Simulation summary

With DFT (r2SCAN), we obtain for hexagonal CoRe$_3$ [P6$_3$/mmc] a cell volume V (Z = 2) of 108.1 Å³.